r2SCAN+rVV10 gives kesterite Cu2ZnSnS4 (100) covered by perovskite KMgH3 (100) a work of separation of 1.13 J/m², a shortest distance across of 1.38 Å and an interface dipole of -2.61 eV. r2SCAN+rVV10 predicts that trigonal Ge2Sb2Te5 (0001) covered by cubic InP (111)B has a work of separation of 0.413 J/m², a shortest distance across of 3.16 Å and an interface dipole of 0.381 eV. r2SCAN+rVV10 predicts that tetragonal ZnGa2Se4 (100) covered by tetragonal Zr2Si (101) (remark: this method failed a lab check: work of separation) has a work of separation of 2.19 J/m². r2SCAN+rVV10 gives P63/mmc Ti2AlC(0001) on Immm LiC(101), fit 2 (remark: this method failed a lab check: work of separation) a work of separation of 2.60 J/m². r2SCAN+rVV10 gives CsCl-type ThTe (100) covered by NaCl-type ThGe (100) a work of separation of 2.45 J/m², a shortest distance across of 2.86 Å and a contact potential of -0.12 eV. r2SCAN+rVV10 predicts that bcc W (110) covered by pyrite-type PdAs2 (100) has a work of separation of 3.29 J/m², a shortest distance across of 2.46 Å and a contact potential of 0.206 eV. r2SCAN+rVV10 gives tetragonal HgCdTe2 (001) [zincblende (100)] covered by orthorhombic Si2N2O (010) a work of separation of 0.631 J/m², a shortest distance across of 2.18 Å and an interface dipole of 1.42 eV. r2SCAN+rVV10 gives monoclinic HgCdO2 (100) covered by tetragonal HfO2 (101) a work of separation of 1.72 J/m², a shortest distance across of 2.13 Å and an interface dipole of 0.88 eV. r2SCAN+rVV10 predicts that F-43m ZnS(110) on Immm Rb2PtS2(001) has a work of separation of 0.239 J/m², a shortest distance across of 3.35 Å and an interface dipole of 1.31 eV. r2SCAN+rVV10 gives hexagonal InN (10-10) covered by orthorhombic ScAlN2 (100) [wurtzite (11-20)] a work of separation of 2.06 J/m², a shortest distance across of 1.94 Å and an interface dipole of 0.38 eV. r2SCAN+rVV10 predicts that an Au (111) coating on antifluorite-structured Li2O (111) (remark: this method failed a lab check: a work of adhesion's change between two substrates) has a work of separation of 0.680 J/m², a work of adhesion (at most twice the metal's surface energy) of 0.683 J/m² and a contact angle of 116 degrees. r2SCAN+rVV10 predicts that rhombohedral LaSb5O12 (10-11) covered by hexagonal Re (10-10) (remark: this method failed a lab check: work of separation) has a work of separation of 2.26 J/m². r2SCAN+rVV10 gives a Pt (111) coating on litharge-structured SnO (001) (remark: this method failed its lab check) a work of separation of 2.33 J/m², a work of adhesion (at most twice the metal's surface energy) of 2.33 J/m² and a contact angle of 84 degrees. r2SCAN+rVV10 predicts that palmierite-type Sr3V2O8 (0001) covered by hexagonal Ta2AlC (0001) (remark: this method failed a lab check: work of separation) has a work of separation of 1.02 J/m². r2SCAN+rVV10 gives Co(0001) on Ti-ended Ti2AlC(0001) (211 MAX structure) (remark: this method failed its lab check) a work of separation of 4.45 J/m², a work of adhesion (at most twice the metal's surface energy) of 4.45 J/m² and a contact angle of 42 degrees. r2SCAN+rVV10 gives cubic ScPt3 (100) covered by cubic TiN (100) a work of separation of 2.39 J/m², a shortest distance across of 2.34 Å and a contact potential of -2.47 eV.